Calculated properties

Calculations on Ni3Cd in I4/mmm with OFR2 yield a cell volume V (Z = 2) of 99.15 Å³.

With MACE-MPA-0 (machine-learned potential), we obtain for Ni8CuAg in P4/m a cell volume V (Z = 1) of 116.8 Å³.